r2SCAN gives Zn₂LaPN₄ [I4̄2m, no. 121] a phonon contribution to the Helmholtz free energy (T = 50 K) of 75 meV per atom, a phonon contribution to the Helmholtz free energy (T = 100 K) of 73 meV per atom, a phonon contribution to the Helmholtz free energy (T = 200 K) of 64 meV per atom, a phonon contribution to the Helmholtz free energy (T = 298 K) of 48 meV per atom, a phonon contribution to the Helmholtz free energy (T = 600 K) of -35 meV per atom and a phonon contribution to the Helmholtz free energy (T = 1000 K) of -199 meV per atom.
r2SCAN predicts that Ca5Si2N6 [C2/c] has a phonon contribution to the Helmholtz free energy (T = 50 K) of 72 meV per atom, a phonon contribution to the Helmholtz free energy (T = 100 K) of 71 meV per atom, a phonon contribution to the Helmholtz free energy (T = 200 K) of 63 meV per atom, a phonon contribution to the Helmholtz free energy (T = 298 K) of 47 meV per atom, a phonon contribution to the Helmholtz free energy (T = 600 K) of -34 meV per atom and a phonon contribution to the Helmholtz free energy (T = 1000 K) of -197 meV per atom.
r2SCAN gives Ag₃RbS₂ [C2/m, no. 12] a phonon contribution to the Helmholtz free energy (T = 50 K) of 20 meV per atom, a phonon contribution to the Helmholtz free energy (T = 100 K) of 11 meV per atom, a phonon contribution to the Helmholtz free energy (T = 200 K) of -20 meV per atom, a phonon contribution to the Helmholtz free energy (T = 298 K) of -62 meV per atom, a phonon contribution to the Helmholtz free energy (T = 600 K) of -235 meV per atom and a phonon contribution to the Helmholtz free energy (T = 1000 K) of -524 meV per atom.
r2SCAN gives Cr₂PdAg₂S₆ [C2/m, no. 12] a phonon contribution to the Helmholtz free energy (T = 50 K) of 41 meV per atom, a phonon contribution to the Helmholtz free energy (T = 100 K) of 37 meV per atom, a phonon contribution to the Helmholtz free energy (T = 200 K) of 20 meV per atom, a phonon contribution to the Helmholtz free energy (T = 298 K) of -6 meV per atom, a phonon contribution to the Helmholtz free energy (T = 600 K) of -127 meV per atom and a phonon contribution to the Helmholtz free energy (T = 1000 K) of -347 meV per atom.
r²SCAN+rVV10 predicts that NbTaBaS₆ [P3, no. 143] has a phonon contribution to the Helmholtz free energy (T = 50 K) of 36 meV per atom, a phonon contribution to the Helmholtz free energy (T = 100 K) of 31 meV per atom, a phonon contribution to the Helmholtz free energy (T = 200 K) of 11 meV per atom, a phonon contribution to the Helmholtz free energy (T = 298 K) of -19 meV per atom, a phonon contribution to the Helmholtz free energy (T = 600 K) of -152 meV per atom and a phonon contribution to the Helmholtz free energy (T = 1000 K) of -387 meV per atom.
r2SCAN predicts that Er₃NdS₆ [P2₁/m, no. 11] has a phonon contribution to the Helmholtz free energy (T = 50 K) of 34 meV per atom, a phonon contribution to the Helmholtz free energy (T = 100 K) of 30 meV per atom, a phonon contribution to the Helmholtz free energy (T = 200 K) of 13 meV per atom, a phonon contribution to the Helmholtz free energy (T = 298 K) of -16 meV per atom, a phonon contribution to the Helmholtz free energy (T = 600 K) of -145 meV per atom and a phonon contribution to the Helmholtz free energy (T = 1000 K) of -375 meV per atom.
r2SCAN gives CuTb₂Ge₄O₁₂ [P1̄, no. 2] a phonon contribution to the Helmholtz free energy (T = 50 K) of 71 meV per atom, a phonon contribution to the Helmholtz free energy (T = 100 K) of 69 meV per atom, a phonon contribution to the Helmholtz free energy (T = 200 K) of 59 meV per atom, a phonon contribution to the Helmholtz free energy (T = 298 K) of 42 meV per atom, a phonon contribution to the Helmholtz free energy (T = 600 K) of -45 meV per atom and a phonon contribution to the Helmholtz free energy (T = 1000 K) of -216 meV per atom.
r2SCAN predicts that Ga₂Co₂₁B₆ [Fm3̄m, no. 225] has a phonon contribution to the Helmholtz free energy (T = 50 K) of 49 meV per atom, a phonon contribution to the Helmholtz free energy (T = 100 K) of 48 meV per atom, a phonon contribution to the Helmholtz free energy (T = 200 K) of 36 meV per atom, a phonon contribution to the Helmholtz free energy (T = 298 K) of 15 meV per atom, a phonon contribution to the Helmholtz free energy (T = 600 K) of -88 meV per atom and a phonon contribution to the Helmholtz free energy (T = 1000 K) of -283 meV per atom.
r2SCAN gives Y2MnScS6 [P21/c] a phonon contribution to the Helmholtz free energy (T = 50 K) of 38 meV per atom, a phonon contribution to the Helmholtz free energy (T = 100 K) of 35 meV per atom, a phonon contribution to the Helmholtz free energy (T = 200 K) of 20 meV per atom, a phonon contribution to the Helmholtz free energy (T = 298 K) of -5 meV per atom, a phonon contribution to the Helmholtz free energy (T = 600 K) of -125 meV per atom and a phonon contribution to the Helmholtz free energy (T = 1000 K) of -342 meV per atom.
r2SCAN predicts that Ca4GeN4 [P21/c] has a phonon contribution to the Helmholtz free energy (T = 50 K) of 59 meV per atom, a phonon contribution to the Helmholtz free energy (T = 100 K) of 58 meV per atom, a phonon contribution to the Helmholtz free energy (T = 200 K) of 49 meV per atom, a phonon contribution to the Helmholtz free energy (T = 298 K) of 32 meV per atom, a phonon contribution to the Helmholtz free energy (T = 600 K) of -59 meV per atom and a phonon contribution to the Helmholtz free energy (T = 1000 K) of -235 meV per atom.
r²SCAN+U gives Sr2Ti6O13 [C2/m] a phonon contribution to the Helmholtz free energy (T = 50 K) of 66 meV per atom, a phonon contribution to the Helmholtz free energy (T = 100 K) of 64 meV per atom, a phonon contribution to the Helmholtz free energy (T = 200 K) of 55 meV per atom, a phonon contribution to the Helmholtz free energy (T = 298 K) of 39 meV per atom, a phonon contribution to the Helmholtz free energy (T = 600 K) of -48 meV per atom and a phonon contribution to the Helmholtz free energy (T = 1000 K) of -218 meV per atom.
r2SCAN predicts that ZrGe2 [Cmcm] has a phonon contribution to the Helmholtz free energy (T = 50 K) of 31 meV per atom, a phonon contribution to the Helmholtz free energy (T = 100 K) of 28 meV per atom, a phonon contribution to the Helmholtz free energy (T = 200 K) of 11 meV per atom, a phonon contribution to the Helmholtz free energy (T = 298 K) of -17 meV per atom, a phonon contribution to the Helmholtz free energy (T = 600 K) of -147 meV per atom and a phonon contribution to the Helmholtz free energy (T = 1000 K) of -377 meV per atom.
r²SCAN+rVV10 gives WMoTeSeS2 [P3m1] a phonon contribution to the Helmholtz free energy (T = 50 K) of 42 meV per atom, a phonon contribution to the Helmholtz free energy (T = 100 K) of 39 meV per atom, a phonon contribution to the Helmholtz free energy (T = 200 K) of 25 meV per atom, a phonon contribution to the Helmholtz free energy (T = 298 K) of 1 meV per atom, a phonon contribution to the Helmholtz free energy (T = 600 K) of -113 meV per atom and a phonon contribution to the Helmholtz free energy (T = 1000 K) of -323 meV per atom.
r²SCAN+rVV10 predicts that TlHoS2 [R-3m] has a phonon contribution to the Helmholtz free energy (T = 50 K) of 26 meV per atom, a phonon contribution to the Helmholtz free energy (T = 100 K) of 19 meV per atom, a phonon contribution to the Helmholtz free energy (T = 200 K) of -6 meV per atom, a phonon contribution to the Helmholtz free energy (T = 298 K) of -43 meV per atom, a phonon contribution to the Helmholtz free energy (T = 600 K) of -197 meV per atom and a phonon contribution to the Helmholtz free energy (T = 1000 K) of -462 meV per atom.
r²SCAN+rVV10 predicts that BeCd₄Se₅ [I4̄, no. 82] has a phonon contribution to the Helmholtz free energy (T = 50 K) of 28 meV per atom, a phonon contribution to the Helmholtz free energy (T = 100 K) of 22 meV per atom, a phonon contribution to the Helmholtz free energy (T = 200 K) of -2 meV per atom, a phonon contribution to the Helmholtz free energy (T = 298 K) of -37 meV per atom, a phonon contribution to the Helmholtz free energy (T = 600 K) of -187 meV per atom and a phonon contribution to the Helmholtz free energy (T = 1000 K) of -445 meV per atom.
r2SCAN gives WCa₃O₆ [R3̄, no. 148] a phonon contribution to the Helmholtz free energy (T = 50 K) of 64 meV per atom, a phonon contribution to the Helmholtz free energy (T = 100 K) of 63 meV per atom, a phonon contribution to the Helmholtz free energy (T = 200 K) of 55 meV per atom, a phonon contribution to the Helmholtz free energy (T = 298 K) of 39 meV per atom, a phonon contribution to the Helmholtz free energy (T = 600 K) of -47 meV per atom and a phonon contribution to the Helmholtz free energy (T = 1000 K) of -216 meV per atom.
r2SCAN predicts that PrCr2Si2C [P4/mmm] has a phonon contribution to the Helmholtz free energy (T = 50 K) of 53 meV per atom, a phonon contribution to the Helmholtz free energy (T = 100 K) of 51 meV per atom, a phonon contribution to the Helmholtz free energy (T = 200 K) of 41 meV per atom, a phonon contribution to the Helmholtz free energy (T = 298 K) of 22 meV per atom, a phonon contribution to the Helmholtz free energy (T = 600 K) of -74 meV per atom and a phonon contribution to the Helmholtz free energy (T = 1000 K) of -260 meV per atom.
r2SCAN predicts that PrSO₄Cl [P2₁/c, no. 14] has a phonon contribution to the Helmholtz free energy (T = 50 K) of 80 meV per atom, a phonon contribution to the Helmholtz free energy (T = 100 K) of 78 meV per atom, a phonon contribution to the Helmholtz free energy (T = 200 K) of 67 meV per atom, a phonon contribution to the Helmholtz free energy (T = 298 K) of 48 meV per atom, a phonon contribution to the Helmholtz free energy (T = 600 K) of -42 meV per atom and a phonon contribution to the Helmholtz free energy (T = 1000 K) of -214 meV per atom.
r²SCAN+U predicts that MnLaF₅ [C2/c, no. 15] has a phonon contribution to the Helmholtz free energy (T = 50 K) of 40 meV per atom, a phonon contribution to the Helmholtz free energy (T = 100 K) of 36 meV per atom, a phonon contribution to the Helmholtz free energy (T = 200 K) of 19 meV per atom, a phonon contribution to the Helmholtz free energy (T = 298 K) of -8 meV per atom, a phonon contribution to the Helmholtz free energy (T = 600 K) of -131 meV per atom and a phonon contribution to the Helmholtz free energy (T = 1000 K) of -353 meV per atom.
r2SCAN gives CuAg₂AsO₄ [P1, no. 1] a phonon contribution to the Helmholtz free energy (T = 50 K) of 53 meV per atom, a phonon contribution to the Helmholtz free energy (T = 100 K) of 49 meV per atom, a phonon contribution to the Helmholtz free energy (T = 200 K) of 31 meV per atom, a phonon contribution to the Helmholtz free energy (T = 298 K) of 5 meV per atom, a phonon contribution to the Helmholtz free energy (T = 600 K) of -113 meV per atom and a phonon contribution to the Helmholtz free energy (T = 1000 K) of -326 meV per atom.
r2SCAN predicts that PrNi2 [Fd-3m] has a phonon contribution to the Helmholtz free energy (T = 50 K) of 25 meV per atom, a phonon contribution to the Helmholtz free energy (T = 100 K) of 20 meV per atom, a phonon contribution to the Helmholtz free energy (T = 200 K) of -2 meV per atom, a phonon contribution to the Helmholtz free energy (T = 298 K) of -36 meV per atom, a phonon contribution to the Helmholtz free energy (T = 600 K) of -183 meV per atom and a phonon contribution to the Helmholtz free energy (T = 1000 K) of -438 meV per atom.
r2SCAN gives AlGaMgS₄ [I4̄, no. 82] a phonon contribution to the Helmholtz free energy (T = 50 K) of 47 meV per atom, a phonon contribution to the Helmholtz free energy (T = 100 K) of 45 meV per atom, a phonon contribution to the Helmholtz free energy (T = 200 K) of 32 meV per atom, a phonon contribution to the Helmholtz free energy (T = 298 K) of 10 meV per atom, a phonon contribution to the Helmholtz free energy (T = 600 K) of -97 meV per atom and a phonon contribution to the Helmholtz free energy (T = 1000 K) of -297 meV per atom.
r2SCAN predicts that HfZnMgO₄ [Imma, no. 74] has a phonon contribution to the Helmholtz free energy (T = 50 K) of 65 meV per atom, a phonon contribution to the Helmholtz free energy (T = 100 K) of 64 meV per atom, a phonon contribution to the Helmholtz free energy (T = 200 K) of 56 meV per atom, a phonon contribution to the Helmholtz free energy (T = 298 K) of 40 meV per atom, a phonon contribution to the Helmholtz free energy (T = 600 K) of -45 meV per atom and a phonon contribution to the Helmholtz free energy (T = 1000 K) of -213 meV per atom.
r²SCAN+U predicts that CrSO₄·3H₂O [Cc, no. 9] has a phonon contribution to the Helmholtz free energy (T = 50 K) of 177 meV per atom, a phonon contribution to the Helmholtz free energy (T = 100 K) of 175 meV per atom, a phonon contribution to the Helmholtz free energy (T = 200 K) of 168 meV per atom, a phonon contribution to the Helmholtz free energy (T = 298 K) of 156 meV per atom, a phonon contribution to the Helmholtz free energy (T = 600 K) of 95 meV per atom and a phonon contribution to the Helmholtz free energy (T = 1000 K) of -29 meV per atom.